Calculated properties

PtTl (space group P63/mmc); r2SCAN+rVV10; cell volume 85.40 Å³; number of atoms in the cell 4
Co2Sn3Pb (space group #42); DFT-LDA; conventional cell volume (24 atoms) 427.4 Å³
SiC3 (space group #157); DFT-LDA; unit-cell volume 93.72 Å³; number of formula units Z 3
Eu3SnZnTe5 (space group #160); DFT (PBEsol); unit cell volume (hexagonal axes, 30 atoms) 913.6 Å³; volume per atom 30.45 Å³
Cu5Sn (space group #12); r2SCAN meta-GGA; unit-cell volume 157.8 Å³; number of formula units Z 2
Rh4NiCu (space group #156); DFT-LDA; volume of the conventional unit cell (6 atoms) 75.40 Å³
1T-titanium(IV) selenide; PBE+D3(BJ); unit cell volume (Z = 1) 61.60 Å³
Cr3AlC2 (space group #187); r2SCAN meta-GGA; unit-cell volume (6 atoms) 64.38 Å³; volume per atom 10.73 Å³